Simulation summary

Formula, Symmetry, Functional, Remark, Result
AgNb2Te4, "Pm, #6", r²SCAN+rVV10, -, interband ε_2 at 3 eV 12; interband ε_2 at 5 eV 11
Sr2Pd3Zn5, "Ibam, #72", r²SCAN, -, theoretical band gap 0.00 eV
DyHoMgS4, "Imma, #74", r²SCAN shifted to the HSE06 gap, 4f levels left out, theoretical optical absorption onset relative to E_g 0.75 eV; lowest photon energy with direct absorption coefficient α_dir ≥ 10 μm⁻¹ 3.84 eV; direct optical absorption coefficient α at λ = 589 nm 0.00 per μm; limiting efficiency of a 0.5-micrometre-thick solar cell based on the direct absorption spectrum 1.5 %
SmErCr2O8, "F222, #22", r²SCAN+U, -, heat of formation -2.79 eV/atom